First-principles data

We ran r²SCAN+D4 on SrP in Fm-3m and found that its DOS near EF (about ±0.2 eV) is 1.572 states/eV per atom and its mean Fermi velocity ⟨vF⟩ is 3.149 10⁵ m/s. When CuAu12Al6 in R-3 is calculated with r2SCAN, the PDOS(EF) of copper 3d orbitals per eV per atom of Cu is 0.095, the PDOS(EF) of gold 5d orbitals per eV per atom of Au is 0.10 and the PDOS(EF) of aluminum 3p orbitals per eV per atom of Al is 0.34. When CaScZn2 in P4/mmm is calculated with r2SCAN, the imaginary part of the interband dielectric function at 3 eV is 11 and the imaginary part of the interband dielectric function at 5 eV is 4.6. We ran r2SCAN on MnCoPt₆ in P4/mmm and found that its distance between the nearest cobalt and platinum atoms is 2.73 Å, its smallest platinum–platinum separation d_min is 2.73 Å and its distance between the nearest manganese and platinum atoms is 2.75 Å. We ran r2SCAN on the (0001) surface of Cu₃Ta₇O₁₉ in P6₃/m (terminated by a half-occupied layer of O over O, from the bulk band edges) and found that its surface ionization potential (IP) is 7.8 eV. When the (103) surface of PrRh₂Ge₂ in I4/mmm (terminated by Rh over Ge) is calculated with r2SCAN, the half the trace of the surface stress tensor (tensile positive) is -0.3 N/m. We ran r²SCAN+rVV10 on K₂LiInAs₂ in Cmce and found that its first moment of the normalized potassium partial phonon density of states is 114 cm^-1, its first moment of the normalized lithium partial phonon density of states is 286 cm^-1, its first moment of the normalized indium partial phonon density of states is 120 cm^-1 and its first moment of the normalized arsenic partial phonon density of states is 133 cm^-1. When CsLuTe₂ in R-3m is calculated with PET-OMAD-S+D3(BJ) (machine-learned potential), the incompressibility is 32 GPa. We ran vdW-DF-C09 on MnIr₂ in Cmmm and found that its DOS near EF (about ±0.2 eV) is 0.987 states/eV per atom, its spin polarization near the Fermi level is 39.71 % and its max. atomic spin moment ms is 2.586 Bohr magnetons. When Ir incorporated on the Hf site in amorphous O-Hf-Si (16.7 at.% Hf and 16.7 at.% Si, balance O) (mean over sites) is calculated with HSE06 (remark: this method missed its lab check; a learned potential made the glass), the ε_vert(+1→0) − E_VBM is 2.79 eV, the E_CBM − ε_vert(+1→0) is 3.15 eV, the ε_vert(0→+1) − E_VBM is 0.39 eV, the E_CBM − ε_vert(0→+1) is 5.55 eV, the ε_vert(0→-1) − E_VBM is 3.65 eV and the E_CBM − ε_vert(0→-1) is 2.29 eV. We ran r2SCAN on Fe₆NiGaN₂ in Fm-3m and found that its average Fe Bader charge is 0.57 e, its average Ni Bader charge is -0.28 e, its average Ga Bader charge is -0.10 e and its average N Bader charge is -1.54 e. When Ti₁₂Ta₈PdPt₂Au₉C₁₆ in P-3m1 is calculated with r2SCAN, the atomic volume is 13 A^3/atom. When NiAgAu2 in P4/mmm is calculated with r2SCAN, the bulk resistivity times mean free path along the axis where the product is largest is 29.9 ×10⁻¹⁶ Ω m². We ran PET-MAD-S 1.6+D3(BJ) (machine-learned potential) on AgInP2SeS5 in P1 and found that its shear modulus (VRH average) is 14.84 GPa, its Young's modulus (Voigt–Reuss–Hill average) is 38.09 GPa and its VRH Poisson's ratio is 0.283. When LaPd6Al in P4/mmm is calculated with r2SCAN, the distance between the nearest palladium and aluminum atoms is 2.69 Å, the smallest palladium–palladium separation d_min is 2.69 Å and the distance between the nearest lanthanum and palladium atoms is 2.92 Å. We ran PET-MAD-S 1.6 (machine-learned potential) on ScHfN in P-6m2 and found that its atomic volume is 15 A^3/atom. We ran r2SCAN on MgFe₂P₂ in I4/mmm and found that its density of states at the Fermi energy is 0.23 per eV per atom. When Ni3Cu in P-6m2 is calculated with r2SCAN, the atomic volume is 11 A^3/atom. When PaPSe in I4/mmm is calculated with r2SCAN, the formation energy from the elements is -1.4 eV/atom. When YMnGaO5 in Pbam is calculated with r²SCAN+U, the mean on-site force constant Φii of Y is 219 N/m, the mean on-site force constant Φii of Mn is 499 N/m, the mean on-site force constant Φii of Ga is 306 N/m and the mean on-site force constant Φii of O is 234 N/m. We ran r2SCAN on BaMgPF in P4/nmm and found that its electron Fröhlich parameter αe is 1.87, its electron polaron stabilization energy is 64 meV, its electron polaron effective mass is 0.74 m₀, its valence-band Fröhlich constant is 3.53, its h⁺ polaron binding energy is 125 meV and its average ħω_LO is 33 meV. When Ca2ZnPtO6 in P21/c is calculated with r2SCAN, the average Ca Bader charge is 1.61 e, the average Zn Bader charge is 1.42 e, the average Pt Bader charge is 1.90 e and the average O Bader charge is -1.09 e. We ran r²SCAN+rVV10 on Sn₃SeS₂ in P-3m1 (remark: may be too low, without LO-TO splitting) and found that its phonon cutoff frequency is 234 cm^-1. We ran HSE06 + SOC on La₂Ag₂O₂TeSe in P4mm and found that its Seebeck coefficient along c at zero doping and T = 900 K is -955 μV K⁻¹.